Simulation summary

Task: estimate the r2SCAN result for VO3 (space group P6322).
Answer: cell volume 89.64 Å³ and number of atoms in the cell 8

Q: What does r2SCAN give for WFe2B3 (space group Cmcm)?
A: The cell volume is 215.0 Å³ and the number of atoms in the cell is 24.

Task: estimate the r²SCAN+rVV10 result for MgTiPt2 (space group Fm-3m).
Answer: cell volume 247.5 Å³ and number of formula units Z 4

Task: estimate the PBE+D3(BJ) result for wurtzite aluminium nitride.
Answer: cell volume 41.32 Å³, number of atoms in the cell 4 and volume per atom 10.33 Å³

Task: estimate the MACE-MPA-0 (machine-learned potential) result for AlGa3Ti2O10 (space group Cm).
Answer: cell volume 360.2 Å³ and number of atoms in the cell 32

Task: estimate the r2SCAN result for vanadium(III) oxide chloride (VOCl) (space group Pmmn).
Answer: cell volume 101.9 Å³ and number of formula units Z 2

Task: estimate the r2SCAN result for Co3Ag3Sn2 (space group P-4m2) (remark: doubtful).
Answer: cell volume (Z = 1) 129.2 Å³ and volume per atom 16.15 Å³

Task: estimate the r2SCAN result for UCu5Sn (space group P63/mmc).
Answer: cell volume (28 atoms) 432.9 Å³

Task: estimate the PBEsol result for PtCu3Al3 (space group R3m).
Answer: cell volume (hexagonal axes) 288.0 Å³, number of formula units Z 3 and volume per atom 13.72 Å³

Q: What does r²SCAN+rVV10 give for KMn4As3 (space group R-3m)?
A: The cell volume (hexagonal axes, 24 atoms) is 522.5 Å³.

Task: estimate the HSE06 result for Ba2SrUO6 (space group P21/c).
Answer: cell volume (Z = 2) 346.0 Å³

Q: What does HSE06 give for MgSnHg2S4 (space group I-42m)?
A: The cell volume (Z = 2) is 429.5 Å³ and the volume per atom is 26.84 Å³.

Task: estimate the r2SCAN result for La3Au7Ge4 (space group C2/m).
Answer: cell volume (Z = 2) 587.7 Å³

Task: estimate the BEEF-vdW result for zircon-type dysprosium orthovanadate.
Answer: cell volume 330.5 Å³, number of formula units Z 4 and volume per atom 13.77 Å³

Task: estimate the r²SCAN+rVV10 result for Na2TlSbCl6 (space group R3).
Answer: cell volume (hexagonal axes, Z = 3) 835.2 Å³

Q: What does r2SCAN give for Hf2CrZn (space group P4/mmm)?
A: The cell volume is 68.82 Å³ and the number of formula units Z is 1.

Task: estimate the r2SCAN result for orthorhombic palladium diselenide.
Answer: cell volume (Z = 4) 277.1 Å³

Task: estimate the PBEsol result for YZrGe (space group P4/nmm).
Answer: cell volume (6 atoms) 134.2 Å³

Q: What does MACE-MPA-0 (machine-learned potential) give for Mg2AlNbO6 (space group Fm-3m)?
A: The cell volume (40 atoms) is 446.9 Å³ and the volume per atom is 11.17 Å³.

Q: What does r²SCAN+rVV10 give for Cu2MnHfS4 (space group Pmn21)?
A: The cell volume (Z = 2) is 295.7 Å³.

Q: What does r2SCAN give for AlGeO3 (space group P-31m)?
A: The cell volume (10 atoms) is 124.6 Å³.

Task: estimate the r2SCAN result for W2MnPd9 (space group P4/mmm).
Answer: cell volume (12 atoms) 179.4 Å³

Q: What does r2SCAN give for Sn(AsO4)(OH)·H2O (space group P-1)?
A: The cell volume is 254.8 Å³, the number of atoms in the cell is 22 and the volume per atom is 11.58 Å³.

Q: What does AM05 give for LiAgZn2 (space group Fm-3m)?
A: The cell volume is 226.9 Å³, the number of atoms in the cell is 16 and the volume per atom is 14.18 Å³.

Q: What does PET-OMat-S (machine-learned potential) give for NaMg2AlS4 (space group I-42m)?
A: The cell volume is 371.4 Å³ and the number of atoms in the cell is 16.

Q: What does r2SCAN give for LiReO4 (space group C2221)?
A: The cell volume (Z = 4) is 596.9 Å³.

Task: estimate the HSE06+D3(BJ) result for SnReS4 (space group R3m).
Answer: cell volume (hexagonal axes) 341.9 Å³, number of formula units Z 3 and volume per atom 18.99 Å³

Q: What does r²SCAN+U give for PdMoF5 (space group Amm2)?
A: The cell volume (14 atoms) is 234.6 Å³ and the volume per atom is 16.76 Å³.

Q: What does GFN1-xTB (tight binding) give for ZrWMo2S8 (space group P-6m2) (remark: doubtful: it relaxed to a cell whose proportions differ from the given one's by over 8%)?
A: The cell volume (Z = 1) is 220.6 Å³.

Task: estimate the rev-vdW-DF2 result for nitrogen monoxide (NO) (space group P21/c).
Answer: cell volume (Z = 4) 107.4 Å³ and volume per atom 13.43 Å³

Task: estimate the PET-MAD-S 1.6 (machine-learned potential) result for Hf2N2O (space group I4/mmm).
Answer: cell volume 174.1 Å³, number of atoms in the cell 10 and volume per atom 17.41 Å³

Task: estimate the r2SCAN result for La4ScIn5 (space group P4/mmm).
Answer: cell volume (10 atoms) 291.4 Å³ and volume per atom 29.14 Å³